Calculated properties

crystal & symmetry & theory & result \\
\hline
Fe2AlO4 spinel & Fd-3m & r2SCAN+U & cell volume (Z = 8) 570.6 Å³ \\
tetragonal LuSbO$_{4}$ & I4$_{1}$/a & PBEsol & cell volume V (24 atoms) 287.2 Å³ \\
tetragonal Nb$_{7}$V & P4/mmm & PET-OMat-S (machine-learned potential) & conventional cell volume (8 atoms) 142.0 Å³ \\
HfTiFe3P2 & R3m & r²SCAN & cell volume (hexagonal axes) 263.8 Å³; number of atoms in the cell 21 \\
tetragonal AsTe & I4/mmm & r2SCAN+rVV10 & cell volume V 215.6 Å³; number of formula units Z 4 \\
rhombohedral GaYN$_{2}$ & R3m & PET-OMat-S (machine-learned potential) & unit cell volume (hexagonal axes, Z = 6) 361.6 Å³ \\
monoclinic MnPb$_{2}$NaCl$_{8}$ & P2/m & r2SCAN+U+rVV10 & unit-cell volume (Z = 1) 325.1 Å³ \\
tetragonal MoNb$_{2}$Si$_{2}$ & P4/mbm & r²SCAN & cell volume V 153.2 Å³; number of atoms in the cell 10 \\
trigonal AlGa$_{3}$P$_{4}$ & P3m1 & r²SCAN & volume of the unit cell 162.5 Å³; number of formula units Z 1 \\
BaPdPt2O6 & Cmmm & r2SCAN+rVV10 & unit cell volume 255.4 Å³; number of atoms in the cell 20 \\
monoclinic GaInAsSb & Pm & MS2 & conventional cell volume 227.5 Å³; number of formula units Z 2 \\
Rb2BaCd2Se2S2 & Cm & PBEsol & cell volume V (18 atoms) 565.0 Å³ \\